According to HSE06, La2GaAl2Ge [P-6m2] has a density of electronic states g(E) within roughly 0.2 eV on either side of the Fermi level of 0.370 states/eV per atom.